1. MoWTe3Se [P-6m2, #187]: r2SCAN+rVV10 and r2SCAN max. thickness-shear k² 0.1 %, highest transverse thin-film piezoelectric coefficient e_31,f 0.14 C/m², (e_31,f²/ε)_max 0.12 GPa
2. ordered Ga0.5Al0.5N [P3m1, #156]: r²SCAN max. thickness-shear k² 3.3 %, highest transverse thin-film piezoelectric coefficient e_31,f 0.74 C/m², (e_31,f²/ε)_max 6.2 GPa
3. Li2GeF6 [P321]: r²SCAN max. thickness-shear k² 0.4 %, highest transverse thin-film piezoelectric coefficient e_31,f 0.15 C/m², (e_31,f²/ε)_max 0.39 GPa
4. CaMgSc4S8 [R3m]: r²SCAN max. thickness-shear k² 4.7 %, highest transverse thin-film piezoelectric coefficient e_31,f 0.45 C/m², (e_31,f²/ε)_max 2.0 GPa